r2SCAN meta-GGA predicts that Ti2Nb3Al4 [C2/m] has a states at the Fermi level of 0.52 per eV per atom. r2SCAN meta-GGA predicts that BaAgB9O15 [R3c] (at 300 K) has a frequency below which heat is carried in 100 nm grains (50%) of 265 cm-1 and a frequency below which heat is carried in 100 nm grains (90%) of 620 cm-1. r2SCAN meta-GGA gives SrAlB3O7 (221) [Cmme] (terminated by half a layer of O over half a layer of O and BO, from the bulk band edges) a surface electron affinity of 1.5 eV. HSE06 hybrid DFT gives C8H12O4 [P-1] a theoretical band gap of 5.0 eV. r2SCAN+rVV10 predicts that HgCd3Te4 [I-42m] has an isochoric specific heat at 298 K of 0.186 J/(g K). r2SCAN meta-GGA gives ScInO3 [R-3] an electron Frohlich coupling of 1.50, an electron polaron binding of 119 meV, an electron polaron mass of 0.62 m_e, a hole Frohlich coupling of 3.40 and a hole polaron binding of 277 meV. r2SCAN meta-GGA predicts that Ba6HfO8 [Fm-3m] (at 2 GPa) has a volume of 20 Å³/atom. r2SCAN meta-GGA gives Hf2TiOs2Au2 [I4/mmm] a bulk modulus of 189 GPa. r2SCAN meta-GGA predicts that AgSF [P-1] has an electrons per atom (filled shells, Ag 4d) of 9.7, a band centre from the Fermi level (filled shells, Ag 4d) of -3.13 eV, an electrons per atom (filled shells, S 3p) of 3.9, a band centre from the Fermi level (filled shells, S 3p) of -4.39 eV, an electrons per atom (filled shells, F 2p) of 5.7 and a band centre from the Fermi level (filled shells, F 2p) of -3.35 eV. r2SCAN with spin–orbit coupling gives free carriers (electrons) in zinc-blende beryllium selenide a highest power factor over relaxation time (300 K) of 8.8 ×10¹⁰ W/(m K² s), a highest power factor over relaxation time (600 K) of 24 ×10¹⁰ W/(m K² s) and a highest power factor over relaxation time (900 K) of 44 ×10¹⁰ W/(m K² s). AM05 gives a neutral Mg vacancy (next to 1 Ir, 3 Mg and 3 Pd) in Mg6IrPd2 [P-3m1] (36-atom cell) a density of states within about 0.4 eV of the Fermi level of 0.399 states/eV per atom. r2SCAN meta-GGA predicts that rock-salt titanium monocarbide [Fm-3m] has an energy of formation of -1.0 eV/atom. As measured, it has a formation enthalpy of -183.7 kJ/mol (298 K, composition close to stoichiometric). HSE06 hybrid DFT predicts that a Pb substitutional on Nb (Pb_Nb) in a-Nb2O5 (mean over sites) (remark: this method failed its lab check; a learned potential made the glass) has a transition level above valence band (-1/-3) of 2.36 eV, a transition level below conduction band (-1/-3) of 1.96 eV, a transition level above valence band (0/-3) of 1.98 eV and a transition level below conduction band (0/-3) of 2.33 eV. r2SCAN meta-GGA predicts that Hf3Co2Ni3 [P-62m] has a states at Fermi level with spin-orbit coupling of 0.66 per eV per atom and a cohesive energy with spin-orbit coupling of 5.42 eV/atom. r2SCAN meta-GGA gives MgAu5Ga (100) [P4/mmm] (terminated by MgAu2 over Au3Ga) a work function of 4.5 eV. r2SCAN with HSE06 band edges gives O vacancy in Pb6B10O21 [P-1] (site 2i at 0.35 0.42 0.2, in the growth that favours it most) (remark: further charges may be stable) a formation energy with Fermi level at valence band top (charge +2) of -2.81 eV and a formation energy with Fermi level at valence band top (charge 0) of 3.30 eV.